At the DFT (r2SCAN) level, ScFeRh2 (P4/mmm) shows a maximum spin moment within an atomic sphere of 3.48 μB. According to DFT (r2SCAN), the chromium platinum boride Cr3PtB3 (Cmcm) has a maximum spin moment within an atomic sphere of 2.41 μB and an energy of the most stable non-altermagnetic spin configuration with respect to the most stable altermagnetic one of -119 meV per magnetic atom. According to r²SCAN+U+rVV10, FeBr2Cl (Imm2) has a maximum spin moment within an atomic sphere of 3.83 μB. At the r²SCAN+rVV10 level, the gallium uranium chloride GaUCl6 (C2/m) shows a maximum spin moment within an atomic sphere of 1.12 μB. At the DFT (r2SCAN) level, La2Co3PdAs4 (P-4m2) shows a maximum spin moment within an atomic sphere of 1.71 μB.